First-principles data

We ran r2SCAN+U on triclinic CuFeP2O7 (P1) and found that its total spin moment is 0.00 μB/formula unit.
We ran r2SCAN meta-GGA on tetragonal CoAuZn6 intermetallic (P4/mmm) and found that its magnetic moment per formula unit is 0.00 μB.
When BaThO3 (Pnma) is calculated with r2SCAN+U, the total spin moment is 0.00 μB/formula unit.
We ran r2SCAN+rVV10 on monoclinic TiSnWO7 (titanium tin tungsten oxide) (Cm) and found that its total spin moment is 0.00 μB/formula unit.
When rhombohedral CrZnTe2 (chromium zinc telluride) (R-3m) is calculated with DFT (PBE) (remark: not the ground state), the net magnetic moment is 3.46 μB per formula unit.
We ran HSE06+D3 on trigonal bismuth selenoiodide (P3m1) and found that its total spin moment is 0.00 μB/formula unit.
We ran r2SCAN meta-GGA on tetragonal BiNiO4 (bismuth nickel oxide) (I41md) and found that its total magnetic moment is 1.00 μB/formula unit.
We ran r2SCAN+U on orthorhombic CrOF (Pca21) and found that its magnetic moment is 0.00 μB/formula unit.
We ran r2SCAN meta-GGA on VNi5Zn2 (I4/mmm) and found that its magnetic moment per formula unit is 0.00 μB.
We ran revPBE on CrNbC2 (P4/mmm) (remark: another spin order may be lower) and found that its net magnetic moment is 2.18 μB/formula unit.
When trigonal Ba3MgRe2O9 (barium magnesium rhenium oxide) (P-3m1) is calculated with r2SCAN meta-GGA, the magnetic moment per formula unit is 0.00 μB.
When CeMg2Si2-type BaPd2As2 is calculated with r2SCAN meta-GGA, the total magnetic moment per formula unit is 0.00 Bohr magnetons.
When monoclinic MoV3O8 (molybdenum vanadium oxide) (C2/m) is calculated with HSEsol (remark: another spin order may be lower), the total magnetic moment per formula unit is 5.00 Bohr magnetons.
When tetragonal Hf2Fe2In intermetallic (P4/mbm) is calculated with TM, the magnetic moment per formula unit is 2.87 μB.
We ran r2SCAN meta-GGA on tetragonal NaSr2AuO4 (sodium strontium gold oxide) (P4/mmm) and found that its magnetic moment per formula unit is 0.00 μB.
When NaAgI2 (P4/mmm) is calculated with r2SCAN meta-GGA, the magnetic moment per formula unit is 0.00 μB.
We ran r2SCAN+U on tetragonal Cs2WOF5 (I4mm) and found that its total magnetization is 1.00 μB per formula unit.
We ran r2SCAN+rVV10 on orthorhombic Na2BeSe2 (sodium beryllium selenide) (Ibam) and found that its magnetic moment is 0.00 μB per formula unit.
We ran r2SCAN meta-GGA on tetragonal Li2Pt2Ga3Si (lithium platinum gallium silicide) (P-4m2) and found that its magnetic moment is 0.00 μB per formula unit.
We ran r2SCAN meta-GGA on monoclinic PbPr2Si2S8 (Cc) (remark: 4f moments left out) and found that its total magnetic moment is 0.00 μB/formula unit.
We ran r2SCAN+rVV10 on triclinic CuZn3InS5 (copper zinc indium sulfide) (P1) and found that its magnetic moment per formula unit is 0.00 μB.
When orthorhombic LiFeH4 (lithium iron hydride) (Cmmm) is calculated with rev-vdW-DF2 (remark: another spin order may be lower), the magnetic moment per formula unit is 1.73 μB.
We ran DFT-LDA on tetragonal FeTi2Ga2 intermetallic (P4/mbm) (remark: another spin order may be lower) and found that its magnetic moment per formula unit is 0.81 μB.
When triclinic BaVF6 (barium vanadium fluoride) (P-1) is calculated with r2SCAN+U, the total magnetization is 1.00 μB per formula unit.
We ran DFT-LDA on beta-iron monoboride (Pnma) and found that its total spin moment per formula unit is 1.07 μB.
We ran r2SCAN meta-GGA on monoclinic CaCo3Ge4O12 (C2) (remark: another spin order may be lower) and found that its net moment per formula unit is 9.0 μB.
When triclinic (As2I4)(NH3) (P1) is calculated with r2SCAN+D4, the total spin moment per formula unit is 0.00 μB.
We ran r2SCAN meta-GGA on orthorhombic potassium dihydrogen vanadate (Fdd2) and found that its net magnetic moment is 0.00 μB/formula unit.
We ran DFT (PBEsol) on monoclinic Co2Ru4Ni6Cu3 intermetallic (C2/m) (remark: another spin order may be lower) and found that its magnetic moment is 3.48 μB/formula unit.
We ran PBE+U on orthorhombic KMnInF6 (potassium manganese indium fluoride) (Imma) and found that its magnetic moment per formula unit is 0.00 μB.
We ran r2SCAN+U on rhombohedral Lu2BiInO6 (lutetium bismuth indium oxide) (R3) and found that its net magnetic moment is 0.00 μB per formula unit.
When cubic Hf7IrPd16Sn8 intermetallic (Fm-3m) is calculated with r2SCAN meta-GGA, the magnetic moment is 0.00 μB per formula unit.